Computed values

compound  space group  case  method  remark  result
SrTi$_4$O$_9$  P4/n, tetragonal  -  Boltzmann equation in r2SCAN  relaxed again to a c axis 7% shorter than its try's  off-diagonal fraction κ$_{OD}$/κ$_L$ at room temperature (BTE, r2SCAN) 6.96 %; max-to-min anisotropy ratio of the phonon thermal conductivity at room temperature from r²SCAN BTE calculations 2.26; r2SCAN phonon thermal conductivity κ$_{ph}$ in the direction of poorest heat conduction at room temperature 3.49 W/(m·K); average phonon broadening relative to mode frequency at room temperature from the BTE with the r2SCAN functional 1.40 %; average κ$_L$ at room temperature (BTE, r2SCAN) 6.44 W/(m·K)
monoclinic AlNbO$_4$  -  +3% uniaxial strain along [010]  SevenNet-l3i5 (machine-learned potential)  -  energy relative to the unstrained structure 7.602 meV atom⁻¹; uniaxial normal stress (compression negative) 6.600 GPa